Calculated properties

Au2RhY8 (C2/m, no. 12) by r²SCAN => electrons per atom (filled shells, Y 4d) 2.1, band centre from the Fermi level (filled shells, Y 4d) -1.47 eV, electrons per atom (filled shells, Rh 4d) 8.4, band centre from the Fermi level (filled shells, Rh 4d) -2.64 eV, electrons per atom (filled shells, Au 5d) 9.5, band centre from the Fermi level (filled shells, Au 5d) -5.05 eV
Na3VSi4O11·H2O (P-1, no. 2) by r²SCAN+U => electrons per atom (filled shells, O 2p) 5.2, band centre from the valence band top (filled shells, O 2p) -4.82 eV
C2Fe2O7 (P21/c, no. 14) by r²SCAN+U => electrons per atom (filled shells, Fe 3d) 5.7, band centre from the valence band top (filled shells, Fe 3d) -5.00 eV, electrons per atom (filled shells, C 2p) 1.4, band centre from the valence band top (filled shells, C 2p) -6.09 eV, electrons per atom (filled shells, O 2p) 4.8, band centre from the valence band top (filled shells, O 2p) -3.13 eV
Cl2ErO3RbSe (P21/c, no. 14) by r²SCAN => electrons per atom (filled shells, Rb 4p) 6.0, band centre from the valence band top (filled shells, Rb 4p) -8.37 eV, electrons per atom (filled shells, Er 5d) 1.2, band centre from the valence band top (filled shells, Er 5d) -2.36 eV, electrons per atom (filled shells, Se 4p) 2.1, band centre from the valence band top (filled shells, Se 4p) -4.58 eV